Ba3Cu2Ge4 (C2/m) was studied in r²SCAN, where its volume equals 27 Å³/atom.

Within LAK, Eu2O2(SO4) (europium oxysulfate) (C2/c) is found to have a formation energy of -2.5 eV/atom.

Hg3SnTe2F6 (P-3m1) was studied in r2SCAN+rVV10, where its mean Bader charge (Hg) equals 0.41 e, its mean Bader charge (Sn) equals 2.83 e, its mean Bader charge (Te) equals 0.30 e and its mean Bader charge (F) equals -0.77 e.

TiSHCl (R3m) was studied in DSH, where its onset of strong absorption (10 per μm) equals 2.677 eV, its reflectance at 589 nm equals 25.81 %, its refractive index at 589 nm equals 3.065, its extinction coefficient at 589 nm equals 0.000, its refractive index at 193 nm equals 1.417 and its extinction coefficient at 193 nm equals 2.059.